Simulation summary

Within PBEsol, HfScB2 (space group Pmc21) is found to have a cell volume of 102.3 Å³, a number of atoms in the cell of 8 and a volume per atom of 12.79 Å³.
hexagonal cadmium sulphide (CdS) (space group P63mc, #186) was studied in PET-MAD-S 1.6 (machine-learned potential), where its cell volume equals 507.3 Å³ and its number of formula units Z equals 10.
Within r²SCANh, tetragonal Ca7MgMo8O32 (space group I-4, #82) is found to have a cell volume of 1212 Å³ and a number of atoms in the cell of 96.
Within PET-OMat-S (machine-learned potential), Mg3ZnN (space group Pm-3m) is found to have a cell volume of 78.63 Å³ and a number of atoms in the cell of 5.
VMn2B3 (space group Cmcm) was studied in r²SCAN, where its cell volume (24 atoms) equals 205.4 Å³.
triclinic Rb2Fe2P2O9 (space group P-1, #2) was studied in PBE+U, where its cell volume equals 276.8 Å³ and its number of atoms in the cell equals 15.
Within r²SCAN+rVV10, orthorhombic La2MgPtSe5 (space group Pnma, #62) is found to have a cell volume (Z = 4) of 846.7 Å³ and a volume per atom of 23.52 Å³.
Within MACE-MPA-0 (machine-learned potential), orthorhombic In6Ga2Te7S (space group Amm2, #38) is found to have a cell volume of 1024 Å³, a number of formula units Z of 2 and a volume per atom of 31.99 Å³.
cubic SrRhGe (space group P213, #198) was studied in r²SCAN, where its cell volume equals 285.5 Å³ and its number of atoms in the cell equals 12.
Within r²SCAN, Ca2HfRuO6 (space group Cc) is found to have a cell volume (Z = 8) of 962.4 Å³.
Within PET-OMat-S (machine-learned potential), WTiCrC3 (space group P3m1) is found to have a cell volume (6 atoms) of 58.68 Å³.
Within r²SCAN+U, trigonal Fe2Sc4O9 (space group P-3c1, #165) is found to have a cell volume of 336.0 Å³, a number of atoms in the cell of 30 and a volume per atom of 11.20 Å³.
Within PET-OMAD-S (machine-learned potential), rhombohedral CdHgZn2Te4 (space group R3m, #160) is found to have a cell volume (hexagonal axes) of 748.0 Å³ and a number of formula units Z of 3.
Within r²SCAN, V2WCr3 (space group Cmmm) is found to have a cell volume (12 atoms) of 152.3 Å³ and a volume per atom of 12.69 Å³.
NaCl-type indium(III) antimonide was studied in PBE, where its cell volume (8 atoms) equals 235.4 Å³.
Within PBEsol, cubic Cd4As2I3 (space group Pa-3, #205) is found to have a cell volume (72 atoms) of 2177 Å³ and a volume per atom of 30.23 Å³.
cubic bismuth(III) oxide (Bi2O3) (space group Fd-3m, #227) was studied in rev-vdW-DF2, where its cell volume (Z = 16) equals 1424 Å³.
Within r²SCAN, monoclinic Cs3AgCoO4 (space group C2/m, #12) is found to have a cell volume (36 atoms) of 949.7 Å³.
Cs2HgSiSe4 (space group I-42m) was studied in HISS, where its cell volume equals 518.3 Å³ and its number of atoms in the cell equals 16.
Within LDA, rhombohedral NaNCO (space group R3m, #160) is found to have a cell volume (hexagonal axes) of 155.2 Å³ and a number of formula units Z of 3.
Within r²SCAN, Ga3AlN2Sb2 (space group Cm) is found to have a cell volume of 299.0 Å³ and a number of formula units Z of 2.
Within r²SCAN, tetragonal CaIrSn3 (space group I4mm, #107) is found to have a cell volume (10 atoms) of 251.3 Å³.
Within PBEsol, Pt2PbSn (space group Fdd2) is found to have a cell volume of 1341 Å³ and a number of formula units Z of 16.
Sr3Sc2O5Te (space group P4/mmm) was studied in r²SCAN+D3(BJ)-ATM, where its cell volume equals 188.5 Å³, its number of atoms in the cell equals 11 and its volume per atom equals 17.14 Å³.
orthorhombic Mn5Fe (space group Cmmm, #65) was studied in PBEsol (remark: doubtful), where its cell volume equals 126.9 Å³ and its number of atoms in the cell equals 12.
tetragonal VTaC2 (space group P4/mmm, #123) was studied in r²SCAN, where its cell volume equals 40.86 Å³ and its number of atoms in the cell equals 4.
rhombohedral Au4C2Ge (space group R3m, #160) was studied in LDA, where its cell volume (hexagonal axes, 21 atoms) equals 319.3 Å³.
tetragonal UNiSb2 (space group P4/nmm, #129) was studied in BEEF-vdW (remark: not the ground state), where its cell volume equals 178.6 Å³ and its number of formula units Z equals 2.
trigonal In6P4AsSb (space group P3m1, #156) was studied in mBEEF, where its cell volume (12 atoms) equals 331.8 Å³ and its volume per atom equals 27.65 Å³.
Within HSE06, orthorhombic K2AgVS4 (space group Fddd, #70) is found to have a cell volume (Z = 8) of 1730 Å³.
C17H17NO4Zn (space group C2) was studied in r²SCAN+rVV10, where its cell volume (Z = 4) equals 1534 Å³.
Within PET-OMat-S (machine-learned potential), monoclinic Li8TeSe3O16 (space group P2, #3) is found to have a cell volume of 290.9 Å³ and a number of atoms in the cell of 28.